Calculated properties

AgIn3P2Te2 [P-4m2, No. 115] by r2SCAN => mean sound velocity (Debye average) 2.18 km/s, maximum speed of sound in any direction 4.07 km/s, minimum sound velocity over all directions 1.60 km/s, polycrystalline specific acoustic impedance ρv_L 20.9 MRayl, amorphous limit of the lattice thermal conductivity at 300 K from the Cahill model 0.44 W m⁻¹ K⁻¹